Calculated properties

| Formula | Space group | Case | Theory | Remark | Result |
|---|---|---|---|---|---|
| half-Heusler TiCoAs | F-43m | P = 4 GPa | r²SCAN | - | theoretical smallest valence-to-conduction band gap at the same k-point 2.249 eV |
| ordered ZnGeAs0.5P1.5 | C2 | - | r²SCAN + SOC | - | intrinsic carrier conc. (T = 900 K) 2.9e+16 per cm³ |
| PON (phosphorus oxynitride) | I212121 | - | r²SCAN+rVV10 | - | cell volume per atom 12.1 Å3/atom |
| Ca4GeN4 | P21/c | Ge on N's site, site 4e at 0.4 0.52 0.61 | r²SCAN with HSE06 band edges | further charges may be stable | ZPL energy for hole capture by the -1 charge state 1.83 eV; Franck-Condon shift dFC for capture of a hole by a center of charge -1 0.52 eV; average phonon energy for hole capture in charge state -1 48 meV; peak emission energy Eem for hole capture at charge -1 (if radiative) 1.31 eV |
| Y3Sc4S8 | C2/m | - | r²SCAN | - | avg. Bader charge (Y) 1.83 e; avg. Bader charge (Sc) 1.70 e; avg. Bader charge (S) -1.53 e |
| LaSbSe | P4/nmm | - | r²SCAN+rVV10 | - | N_5d(EF) of La in states/(eV·La atom) 0.026; N_4f(EF) of La in states/(eV·La atom) 0.013; N_5s(EF) of Sb in states/(eV·Sb atom) 0.027; N_5p(EF) of Sb in states/(eV·Sb atom) 0.17; N_4p(EF) of Se in states/(eV·Se atom) 0.010 |
| TaW3B4 | Pmm2 | - | r²SCAN | - | average QTAIM atomic volume of Ta 11.8 Å³; average QTAIM atomic volume of W 13.2 Å³; average QTAIM atomic volume of B 8.3 Å³ |
| LiBeSb | P63mc | - | r²SCAN | - | zz component of the Li electric-field-gradient tensor in its principal axis system 0.024 ×10²¹ V/m²; ηQ(Li) 0.00; modulus of the lithium nuclear quadrupole coupling e²Qq/h 0.023 MHz; highest nuclear quadrupole resonance frequency of lithium 0.012 MHz; zz component of the Be electric-field-gradient tensor in its principal axis system 0.10 ×10²¹ V/m²; ηQ(Be) 0.00 |